First-principles data

| Crystal | Symmetry | Method | Result |
|---|---|---|---|
| Sc2CuSb | Amm2 | DFT (r2SCAN) | EFG Vzz (Cu) -0.92 ×10²¹ V/m²; η of the EFG at Cu 0.79; magnitude of e²qQ/h at the Cu site 4.89 MHz; highest-frequency Cu NQR line 2.69 MHz; EFG Vzz (Sb) -6.33 ×10²¹ V/m²; η of the EFG at Sb 0.54 |
| Zr5TaFe4 | P4/mmm | DFT (r2SCAN) | EFG Vzz (Ta) 8.97 ×10²¹ V/m²; η of the EFG at Ta 0.00; magnitude of e²qQ/h at the Ta site 688 MHz; highest-frequency Ta NQR line 147 MHz |
| CaBi2TcO6 | P21/c | DFT (r2SCAN) | EFG Vzz (Ca) -1.88 ×10²¹ V/m²; η of the EFG at Ca 0.72; magnitude of e²qQ/h at the Ca site 1.86 MHz; highest-frequency Ca NQR line 0.376 MHz; EFG Vzz (Bi) 15.6 ×10²¹ V/m²; η of the EFG at Bi 0.52 |
| CrNi6Rh | P-6m2 | DFT (r2SCAN) | EFG Vzz (Cr) 0.55 ×10²¹ V/m²; η of the EFG at Cr 0.00; magnitude of e²qQ/h at the Cr site 2.00 MHz; highest-frequency Cr NQR line 0.999 MHz; EFG Vzz (Rh) 1.20 ×10²¹ V/m²; η of the EFG at Rh 0.00 |